r²SCAN shifted to the HSE06 gap with spin–orbit coupling predicts that HgZnTe2 (R3m, rhombohedral) has a calculated onset above band gap of 0.00 eV, an onset of direct absorption at 10 per μm of 2.15 eV, a direct absorption at 589 nm of 9.2 per μm and an efficiency of an ideal solar cell 0.5 μm thick by direct absorption of 17.4 %.
r²SCAN+rVV10 shifted to the HSE06 gap gives BaPdTe (P6_3/mmc, hexagonal) a calculated onset above band gap of 0.21 eV, an onset of direct absorption at 10 per μm of 2.07 eV, a direct absorption at 589 nm of 11 per μm and an efficiency of an ideal solar cell 0.5 μm thick by direct absorption of 17.4 %.
r²SCAN+rVV10 shifted to the HSE06 gap predicts that C15H12F3N3 (P-1, triclinic) has a calculated onset above band gap of 0.01 eV, an onset of direct absorption at 10 per μm of 3.18 eV, a direct absorption at 589 nm of 0.00 per μm and an efficiency of an ideal solar cell 0.5 μm thick by direct absorption of 3.0 %.
r²SCAN+rVV10 shifted to the HSE06 gap predicts that ReNCl4 (I4) has a calculated onset above band gap of 0.19 eV, an onset of direct absorption at 10 per μm of 2.13 eV, a direct absorption at 589 nm of 3.6 per μm and an efficiency of an ideal solar cell 0.5 μm thick by direct absorption of 18.5 %.
r²SCAN shifted to the HSE06 gap predicts that ScB12H12 (C2/c) has a calculated onset above band gap of 0.02 eV, an onset of direct absorption at 10 per μm of 5.04 eV, a direct absorption at 589 nm of 0.00 per μm and an efficiency of an ideal solar cell 0.5 μm thick by direct absorption of 11.0 %.
r²SCAN+rVV10 shifted to the HSE06 gap gives BaLaSb2Se6 (P2_1/c, monoclinic) a calculated onset above band gap of 0.55 eV, an onset of direct absorption at 10 per μm of 2.06 eV, a direct absorption at 589 nm of 11 per μm and an efficiency of an ideal solar cell 0.5 μm thick by direct absorption of 17.3 %.
r²SCAN shifted to the HSE06 gap gives Al3RhS6 (R-3) a calculated onset above band gap of 0.26 eV, an onset of direct absorption at 10 per μm of 2.50 eV, a direct absorption at 589 nm of 0.00 per μm and an efficiency of an ideal solar cell 0.5 μm thick by direct absorption of 15.8 %.
r²SCAN shifted to the HSE06 gap gives NaFeTiTe3 (P-1, triclinic) a calculated onset above band gap of 0.03 eV, an onset of direct absorption at 10 per μm of 0.86 eV, a direct absorption at 589 nm of 34 per μm and an efficiency of an ideal solar cell 0.5 μm thick by direct absorption of 23.4 %.
r²SCAN+rVV10 shifted to the HSE06 gap predicts that Pb5S2I6 (C2/m, monoclinic) has a calculated onset above band gap of 0.38 eV, an onset of direct absorption at 10 per μm of 3.26 eV, a direct absorption at 589 nm of 0.00 per μm and an efficiency of an ideal solar cell 0.5 μm thick by direct absorption of 6.7 %.
r²SCAN+rVV10 shifted to the HSE06 gap predicts that MgBr6 (P-1, triclinic) has a calculated onset above band gap of 0.12 eV, an onset of direct absorption at 10 per μm of 2.92 eV, a direct absorption at 589 nm of 0.00 per μm and an efficiency of an ideal solar cell 0.5 μm thick by direct absorption of 9.4 %.
r²SCAN shifted to the HSE06 gap with spin–orbit coupling gives Rb4BiF (Cmcm) a calculated onset above band gap of 0.15 eV, an onset of direct absorption at 10 per μm of 1.47 eV, a direct absorption at 589 nm of 23 per μm and an efficiency of an ideal solar cell 0.5 μm thick by direct absorption of 8.3 %.
r²SCAN+rVV10 shifted to the HSE06 gap gives InAsS3 (Pnma, orthorhombic) a calculated onset above band gap of 0.23 eV, an onset of direct absorption at 10 per μm of 2.50 eV, a direct absorption at 589 nm of 4.8 per μm and an efficiency of an ideal solar cell 0.5 μm thick by direct absorption of 22.1 %.
r²SCAN+rVV10 shifted to the HSE06 gap predicts that KTlS (P2_1/m, monoclinic) has a calculated onset above band gap of 0.26 eV, an onset of direct absorption at 10 per μm of 3.05 eV, a direct absorption at 589 nm of 0.00 per μm and an efficiency of an ideal solar cell 0.5 μm thick by direct absorption of 11.6 %.
r²SCAN shifted to the HSE06 gap predicts that Li3Y2PuS6 (C2/m, monoclinic) has a calculated onset above band gap of 0.50 eV, an onset of direct absorption at 10 per μm of 4.08 eV, a direct absorption at 589 nm of 0.00 per μm and an efficiency of an ideal solar cell 0.5 μm thick by direct absorption of 7.3 %.
r²SCAN+rVV10 shifted to the HSE06 gap predicts that Rb2PtS2 (Cmc2_1, orthorhombic) has a calculated onset above band gap of 0.63 eV, an onset of direct absorption at 10 per μm of 3.64 eV, a direct absorption at 589 nm of 0.00 per μm and an efficiency of an ideal solar cell 0.5 μm thick by direct absorption of 3.3 %.
r²SCAN shifted to the HSE06 gap gives Li4HfIrO6 (C2, monoclinic) a calculated onset above band gap of 0.14 eV, an onset of direct absorption at 10 per μm of 2.54 eV, a direct absorption at 589 nm of 4.9 per μm and an efficiency of an ideal solar cell 0.5 μm thick by direct absorption of 21.1 %.